## SrMgZnIn2 in No. 119
DFT-r2SCAN results
states at the Fermi level: 0.44 per eV per atom

## PrPdAl in No. 189
DFT-r2SCAN results
absorption of a small sphere in water (400 to 700 nm): 17 μm²/μm³
absorption of a small sphere in water (700 to 1350 nm): 6.3 μm²/μm³

## R-3m RbLuS2(0001) on Pmn21 Ag3PS4(100)
r2SCAN+rVV10 results
work of separation: 0.264 J/m²
shortest distance across: 3.24 Å
interface dipole: -2.20 eV

## ZrPd8Al2 in C2/m
DFT-r2SCAN results
field gradient Vzz (Zr): -1.05 ×10²¹ V/m²
field gradient's asymmetry (Zr): 0.56
quadrupole coupling size (Zr): 4.46 MHz
highest NQR line (Zr): 1.27 MHz
field gradient Vzz (Al): -1.13 ×10²¹ V/m²
field gradient's asymmetry (Al): 0.95